[DFT (r2SCAN)] SnSc3O (P4/mbm): volume of the conventional unit cell (Z = 2) = 176.5 Å³
[r2SCAN+D3(BJ)] Hf3Te2 (I4/mmm): volume of the conventional unit cell (10 atoms) = 246.8 Å³
[DFT-PBE] MoGe2 (Pnma): volume of the conventional unit cell (12 atoms) = 194.8 Å³
[DFT-PBE] Al2SbAs (P-4m2): volume of the conventional unit cell = 106.8 Å³, number of formula units Z = 1
[DFT (r2SCAN)] Mn2InN (R-3m): volume of the conventional unit cell (hexagonal axes, Z = 3) = 174.1 Å³, volume per atom = 14.51 Å³
[DFT (r2SCAN)] SnSc3P2 (P63/mmc): volume of the conventional unit cell = 249.7 Å³, number of formula units Z = 2
[DFT (r2SCAN)] ScCr2Co (Pmma): volume of the conventional unit cell = 230.9 Å³, number of formula units Z = 4, volume per atom = 14.43 Å³
[r2SCANh] Ga28As6P21N (R3): volume of the conventional unit cell (hexagonal axes) = 3400 Å³, number of atoms in the cell = 168
[DFT (r2SCAN)] ScPdZnF7 (P21/c): volume of the conventional unit cell (Z = 8) = 942.4 Å³
[DFT (r2SCAN)] NaHP2O6 (Cc): volume of the conventional unit cell (Z = 4) = 524.4 Å³
[r2SCAN+rVV10] WHfO5 (P21/c): volume of the conventional unit cell = 339.4 Å³, number of atoms in the cell = 28
[DFT (r2SCAN)] Al5ZnCo4 (P4/mmm): volume of the conventional unit cell = 119.0 Å³, number of atoms in the cell = 10
[PET-OMAD-S (machine-learned potential)] NaGeP (P63mc): volume of the conventional unit cell = 128.1 Å³, number of atoms in the cell = 6
[DFT-PBEsol] NbSr2N3 (C2/c): volume of the conventional unit cell = 829.1 Å³, number of formula units Z = 8
[DFT-PBEsol] SnZn2GeAs4 (C2): volume of the conventional unit cell (16 atoms) = 380.0 Å³
[DFT-PBEsol] Ni2PtFe (Cmmm): volume of the conventional unit cell = 95.99 Å³, number of atoms in the cell = 8, volume per atom = 12.00 Å³
[hybrid DFT (HSE06)] SnGa2MgN4 (Pc): volume of the conventional unit cell (16 atoms) = 200.3 Å³
[DFT (r2SCAN)] CuAl2-type NiZr2: volume of the conventional unit cell (12 atoms) = 219.5 Å³, volume per atom = 18.29 Å³
[DFT-PBEsol] Cu2LiNa2FrP2 (C2/m): volume of the conventional unit cell (16 atoms) = 375.8 Å³
[DFT (LDA)] Pb4S2SeTe (C2/m): volume of the conventional unit cell = 430.3 Å³, number of formula units Z = 2
[DFT (r2SCAN)] PbGeS2 (P21/c): volume of the conventional unit cell (16 atoms) = 397.0 Å³
[r2SCAN+rVV10] defect chalcopyrite Ga2ZnS4: volume of the conventional unit cell (Z = 2) = 288.0 Å³
[r2SCAN+rVV10] C16H14F6N4O6S2Te2 (P-1): volume of the conventional unit cell = 542.0 Å³, number of formula units Z = 1
[r2SCAN+rVV10] Zr4NiGe (I422): volume of the conventional unit cell (12 atoms) = 228.9 Å³, volume per atom = 19.07 Å³
[DFT (r2SCAN)] MnCoCs2O4 (I-4): volume of the conventional unit cell = 290.1 Å³, number of atoms in the cell = 16
[DFT (r2SCAN)] Si3O3N2 (Ima2): volume of the conventional unit cell = 773.8 Å³, number of formula units Z = 8
[DFT (r2SCAN)] Pd2Mg10La (Fmmm): volume of the conventional unit cell (Z = 4) = 1139 Å³
[DFT (r2SCAN)] PbSn2Si (R3m): volume of the conventional unit cell (hexagonal axes, Z = 3) = 392.2 Å³, volume per atom = 32.68 Å³
[DFT-PBEsol] W3Mo (Fm-3m): volume of the conventional unit cell (16 atoms) = 250.0 Å³
[DFT (r2SCAN)] Ni4Pt (I4/m): volume of the conventional unit cell = 116.1 Å³, number of atoms in the cell = 10
[PBE+D3(BJ)] MoTaSe4 (P-3m1): volume of the conventional unit cell = 246.5 Å³, number of formula units Z = 2
[SevenNet-0 (machine-learned potential)] HfCuLa2S6 (Fm-3m): volume of the conventional unit cell = 875.5 Å³, number of atoms in the cell = 40